| Compound | Symmetry | Case | Functional | Remark | Result |
|---|---|---|---|---|---|
| Cu2InGaTe2Se2 | C2 | - | r²SCAN and r²SCAN+rVV10 | - | maximum polar LO phonon wavenumber 227 cm-1 |
| AgLaOS (001)/Lu2O3 (110) | - | - | r²SCAN+rVV10 with HSE06 band edges | - | valence band offset E_v(AgLaOS) − E_v(Lu2O3) 1.18 eV; conduction band offset E_c(AgLaOS) − E_c(Lu2O3) -2.14 eV |
| Cs4Au2HI | Cmcm | - | r²SCAN+rVV10 | - | per-atom electron population of the occupied I(5p) states 5.7; I 5p-band center vs. VBM (occupied states) -1.98 eV |
| glassy Al2O3-SiO2 (molar ratio 51.5:48.5) | - | - | r²SCAN+rVV10 | a learned potential made the glass | phonon heat capacity C_v(100 K) in the harmonic approximation 0.238 kJ/(kg K); phonon heat capacity C_v(150 K) in the harmonic approximation 0.404 kJ/(kg K); phonon heat capacity C_v(200 K) in the harmonic approximation 0.549 kJ/(kg K); phonon heat capacity C_v(250 K) in the harmonic approximation 0.670 kJ/(kg K); phonon heat capacity C_v(300 K) in the harmonic approximation 0.768 kJ/(kg K); phonon heat capacity C_v(400 K) in the harmonic approximation 0.909 kJ/(kg K) |
| Fe2Co5Ir | I4/mmm | - | r2SCAN meta-GGA | - | magnitude of the Fe spin magnetic moment with spin-orbit coupling 2.99 μB; magnitude of the Co spin magnetic moment with spin-orbit coupling 2.02 μB; magnitude of the Ir spin magnetic moment with spin-orbit coupling 0.81 μB; total spin magnetic moment with spin-orbit coupling 16.05 μB per formula unit |
| 2H-NbSe2 | P63/mmc | dilute limit of Ta doping | r²SCAN+rVV10 | it replaces Nb; with a chemical potential of -2.67 eV for the replaced atom | solution energy relative to the elemental solute -2.47 eV |
| BiUS4 | P2/m | - | HSE06 hybrid DFT | - | calculated bandgap energy 2.07 eV |
| La8PdGa2 | C2/m | - | r2SCAN meta-GGA | - | ⟨q_Bader⟩(La) 0.69 e; ⟨q_Bader⟩(Pd) -1.97 e; ⟨q_Bader⟩(Ga) -1.76 e |
| SrCdBi2 | I4/mmm | - | r²SCAN + SOC | The undoped crystal's own electrons and holes change the coefficient by 10 μV/K or more up to 10²⁰ per cm³ at 300 K, up to 10²¹ at 600 K and up to 10²¹ at 900 K, and the second set's often at heavier doping and lower temperature too. Those values, of which some even have their sign reversed, hang on the overlap, and on giving electrons and holes the same relaxation time. r2SCAN can close a real gap. HSE06 gives these bands no gap | intrinsic S_aa(300 K) -98 μV K⁻¹; intrinsic S_aa(600 K) -91 μV K⁻¹; intrinsic S_aa(900 K) -80 μV K⁻¹; undoped thermopower at 300 K with ∇T along c 48 μV K⁻¹; undoped thermopower at 600 K with ∇T along c 51 μV K⁻¹; undoped thermopower at 900 K with ∇T along c 43 μV K⁻¹ |
| ZnSe/Zn0.625Cd0.375S0.125Se0.75Te0.125 interface grown on ZnSe(001) | - | - | HSE06 + SOC | - | conduction band offset E_c(Zn0.625Cd0.375S0.125Se0.75Te0.125) − E_c(ZnSe) -0.379 eV; valence band offset E_v(ZnSe) − E_v(Zn0.625Cd0.375S0.125Se0.75Te0.125) -0.321 eV; calculated bandgap of ZnSe 2.32 eV; calculated bandgap of Zn0.625Cd0.375S0.125Se0.75Te0.125 1.62 eV |
| KIrS2 | P-3m1 | - | DFT-LDA | - | average volume per atom 19.3 Å3/atom |
| SrCo2Zn3 | P6/mmm | - | r2SCAN meta-GGA | - | Fermi-level density of states 0.33 per eV per atom |
| AlNbxTa1−xO4 (x = 0.35) | C2/m | random substitutional alloy | HSE06 hybrid DFT | - | calculated band-gap energy (incl. SOC) 5.37 eV; calculated direct gap E_g^dir 5.65 eV; calculated bowing constant of the band gap 0.79 eV |
| CrVO4-type TiPO4 | - | - | r²SCAN+U | - | calculated bandgap energy 2.10 eV |
| TiMn2Ga4 | I4/mmm | - | r2SCAN meta-GGA | - | per-atom electron population of the occupied Ga(4p) states 2.4; band center ε_4p − E_F of occupied Ga states -4.02 eV |
| Sr2CuRuO6 | I4/m | - | r2SCAN meta-GGA | - | elastic constant C16 4.0 GPa |
| NiO2 | P63mc | - | r²SCAN+U+rVV10 | - | average on-site harmonic force constant for nickel 611 N/m; average on-site harmonic force constant for oxygen 285 N/m |
| MoCoNi2 | Pmmn | - | r2SCAN meta-GGA | - | E_form 0.00 eV per atom |
| Zn2Fe7O12 | I41/amd | - | r²SCAN+U shifted to the HSE06 gap | - | long-wavelength refractive index 2.19; high-frequency dielectric constant 4.81; index of refraction at 589 nm 2.32; static electronic birefringence 0.002; Δn at 589 nm 0.001; optical absorption edge at 1 μm⁻¹ (direct transitions only) 2.84 eV |
| CsGeVCl6 | P312 | - | r²SCAN+U+rVV10 | - | 300 K effective density of valence-band states N_V 2.6e+20 cm⁻³; ΔE to next VB (same spin) 0.58 eV; energy spacing ΔE between the α- and β-spin valence-band tops 0.51 eV |
| La2Ni6B | R-3m | - | r2SCAN meta-GGA | - | unscreened plasma energy of the conduction electrons 2.84 eV; lowest principal unscreened plasma frequency 2.77 eV; energy of the lowest-lying plasmon 13.46 eV; solar absorptance of an opaque sample 45 %; visible light transmittance of a 10 nm film 19 %; bandwidth of hyperbolic dispersion 0.00 eV |
| TiNb3CN3 | Pm-3m | - | SevenNet-l3i5 (machine-learned potential) | - | frequency of the lowest Γ-point optical mode (negative values denote imaginary frequencies) 55.23 cm-1 |
| Fr2InGaCl6 | Fm-3m | - | r²SCAN+rVV10 | - | minimum In–Cl interatomic distance 2.53 Å; minimum Ga–Cl interatomic distance 2.83 Å; minimum Fr–Cl interatomic distance 3.79 Å |
| Be3B8O6N6 | Pmm2 | - | r2SCAN meta-GGA | - | average volume per atom 8.4 Å3/atom |